DFT results

Q: What does GGA-PBE give for CdZn4SSe4 (Imm2)?
A: The volume of the conventional unit cell (20 atoms) is 480.6 Å³.

Task: estimate the PET-MAD-S 1.6+D3(BJ) (machine-learned potential) result for PtCdBr₆ (R-3m, No. 166).
Answer: unit cell volume (hexagonal axes, Z = 3) 851.2 Å³ and volume per atom 35.47 Å³

Q: What does GGA-PBEsol give for cubic perovskite SRO?
A: The cell volume is 59.97 Å³ and the number of formula units Z is 1.

Q: What does PET-MAD-S 1.6+D3(BJ) (machine-learned potential) give for Cd2Zn2Se2TeS (P3m1)?
A: The unit-cell volume is 206.8 Å³ and the number of formula units Z is 1.

Q: What does HSEsol give for Bi₂TaHf₃As₂ (P3m1, No. 156)?
A: The unit cell volume is 169.9 Å³ and the number of formula units Z is 1.

Task: estimate the GGA-PBE result for TaNb3CO3 (R3m).
Answer: cell volume (hexagonal axes) 274.2 Å³ and number of formula units Z 3

Q: What does HSE give for FeLiGeO₄ (R3, No. 146)?
A: The conventional cell volume (hexagonal axes) is 1619 Å³ and the number of formula units Z is 18.

Task: estimate the MACE-MPA-0 (machine-learned potential) result for In6AsP2Sb3 (P31m).
Answer: volume of the conventional unit cell 379.8 Å³, number of atoms in the cell 12 and volume per atom 31.65 Å³

Task: estimate the mBEEF result for Rh₂ScYTe₂ (P-4m2, No. 115).
Answer: unit-cell volume (6 atoms) 128.4 Å³

Task: estimate the GGA-PBEsol result for Ga₄P₃As (Amm2, No. 38).
Answer: unit cell volume 331.1 Å³, number of atoms in the cell 16 and volume per atom 20.70 Å³

Q: What does rSCAN give for Mo₃Ta (P4/nmm, No. 129)?
A: The unit-cell volume (Z = 2) is 129.4 Å³.

Q: What does r2SCAN+rVV10 give for K2Ti3O7 (P21/m)?
A: The volume of the unit cell is 316.6 Å³, the number of atoms in the cell is 24 and the volume per atom is 13.19 Å³.

Task: estimate the r²SCAN result for Ru₃Hf₂Y (P-3m1, No. 164).
Answer: unit cell volume 105.9 Å³ and number of atoms in the cell 6

Q: What does r²SCAN give for Lu5NiPb3 (P63/mcm)?
A: The cell volume (Z = 2) is 450.0 Å³.

Task: estimate the r²SCAN result for CoNb₈ (I4/mmm, No. 139).
Answer: unit cell volume (18 atoms) 310.3 Å³ and volume per atom 17.24 Å³

Q: What does r²SCAN give for monoclinic yttria (C2/m, No. 12)?
A: The unit cell volume (30 atoms) is 412.5 Å³.

Task: estimate the HSE result for Ta₂Sr₃O₈ (C2/c, No. 15).
Answer: cell volume 796.1 Å³ and number of formula units Z 4

Q: What does r2SCANh give for RuThC₂ (Amm2, No. 38)?
A: The volume of the unit cell (8 atoms) is 115.0 Å³.

Task: estimate the r²SCAN result for Cs2RbCaF5 (Pmm2).
Answer: volume of the unit cell 200.5 Å³ and number of formula units Z 1

Task: estimate the r2SCAN+rVV10 result for barium hydrogen sulfide (Ba(SH)₂) (P-3m1, No. 164).
Answer: unit cell volume (5 atoms) 122.8 Å³

Task: estimate the GGA-PBEsol result for HgPbMn2Te4 (C2/m).
Answer: unit cell volume (Z = 2) 416.2 Å³

Q: What does r2SCAN+D3(BJ)-ATM give for orthorhombic perovskite lanthanum yttrium oxide?
A: The volume of the unit cell is 303.5 Å³, the number of formula units Z is 4 and the volume per atom is 15.18 Å³.

Q: What does PET-OMat-S (machine-learned potential) give for Co₃Ni₂Pt (P4/mmm, No. 123)?
A: The unit cell volume (Z = 1) is 70.74 Å³.

Q: What does r2SCAN+D4 give for AlMnCu₂ Heusler alloy (Fm-3m, No. 225)?
A: The cell volume is 203.5 Å³, the number of atoms in the cell is 16 and the volume per atom is 12.72 Å³.